Simulation summary

We ran optB88-vdW on monoclinic WO2 in P21/c and found that its cell volume V (Z = 4) is 135.6 Å³. We ran DFT-LDA on Ge2Si3 in Imm2 and found that its cell volume V (20 atoms) is 417.1 Å³. When VTi5C6 in C2/m is calculated with GFN1-xTB (tight binding), the cell volume V (24 atoms) is 226.7 Å³. When Mg2LaPd in Cmcm is calculated with PET-MAD-S 1.6 (machine-learned potential), the cell volume V is 378.8 Å³, the number of atoms in the cell is 16 and the volume per atom is 23.67 Å³.